Simulation summary

Q: What does r²SCAN give for CaAgSn (P-6m2, No. 187)?
A: The interband ε2 (0.5 eV) is 14, the interband ε2 (0.75 eV) is 5.4, the interband ε2 (1 eV) is 0.66, the interband ε2 (1.25 eV) is 3.5, the interband ε2 (1.5 eV) is 4.3 and the interband ε2 (2 eV) is 26.

Task: estimate the r²SCAN result for Ti3V (Fm-3m).
Answer: interband ε2 (3 eV) 18 and interband ε2 (5 eV) 6.6

Q: What does r2SCAN+rVV10 give for AgCuPSe4 (I-4, No. 82)?
A: The interband ε2 (0.5 eV) is 9.9, the interband ε2 (0.75 eV) is 4.1, the interband ε2 (1 eV) is 4.9, the interband ε2 (1.25 eV) is 2.7, the interband ε2 (1.5 eV) is 1.9 and the interband ε2 (2 eV) is 1.2.

Task: estimate the r²SCAN result for La2Rh3Ga2 (Cmcm, No. 63).
Answer: interband ε2 (0.5 eV) 53, interband ε2 (0.75 eV) 42, interband ε2 (1 eV) 37, interband ε2 (1.25 eV) 35, interband ε2 (1.5 eV) 32 and interband ε2 (2 eV) 23

Task: estimate the r²SCAN result for Ca2Ni6AlSi (R-3).
Answer: interband ε2 (0.5 eV) 69, interband ε2 (0.75 eV) 35, interband ε2 (1 eV) 28, interband ε2 (1.25 eV) 26, interband ε2 (1.5 eV) 23 and interband ε2 (2 eV) 17

Q: What does r²SCAN give for Co2IrAl4 (R-3m, No. 166)?
A: The interband ε2 (3 eV) is 8.5 and the interband ε2 (5 eV) is 8.9.

Task: estimate the r2SCAN+U result for Mg3Fe3O8 (R-3m).
Answer: interband ε2 (3 eV) 2.2 and interband ε2 (5 eV) 3.3

Task: estimate the r²SCAN result for Zr2AlC MAX phase (P63/mmc, No. 194).
Answer: interband ε2 (3 eV) 14 and interband ε2 (5 eV) 10